Calculated properties

Formula & Space group & Functional & Energy separation between the two highest valence bands [eV] \\
\hline
MgBeS$_2$ & Cm, No. 8 & DFT (r2SCAN) & 0.12 \\